Simulation summary

| crystal | symmetry | case | functional | remark | result |
|---|---|---|---|---|---|
| Na3VSe2S2 | Cc | - | a learned potential, harmonic, on a structure that the potential relaxed and DFT didn't | - | lowest optical phonon at Γ (negative if imaginary) by a learned potential 41 cm⁻¹; highest phonon at Γ without the LO shift by a learned potential 512 cm⁻¹; lowest phonon among the waves that double the cell (negative if imaginary) by a learned potential 29 cm⁻¹; most imaginary phonon (negative, or 0 if there is none) by a learned potential 0 cm⁻¹; top of the phonon spectrum by a learned potential 513 cm⁻¹; mean phonon frequency by a learned potential 170 cm⁻¹ |
| Nb2B | P-3m1 | keeping the Nb2C lattice | PBEsol | - | phonon-limited resistivity at 300 K 21 μΩ cm |
| RuRhAgAl | F-43m | - | MACE-MPA-0 (machine-learned potential) | without LO-TO splitting | highest zone-center phonon frequency 233 cm-1 |
| BiSeBr | Pmn21 | - | r2SCAN+D4 | - | depth of the polar well 9.6 meV per atom; barrier to reversing the polarisation 9.6 meV per atom |
| ThRuP | I4_1md | - | r2SCAN | - | density 10.17 g/cm³; energy above competing phases 29 meV/atom; cohesive energy 6.35 eV/atom; states at Fermi level 0.64 per eV per atom |
| SrSi2 | P6/mmm | - | MACE-MPA-0 (machine-learned potential) | - | lowest optical phonon at the zone centre (negative if imaginary) -88.47 cm⁻¹ |
| barium hydride | P6_3/mmc | - | HSE06 | - | calculated band gap 2.7 eV |
| LiMnWCl6 | P312 | - | r2SCAN+U | - | density 3.93 g/cm³; energy above competing phases 35 meV/atom |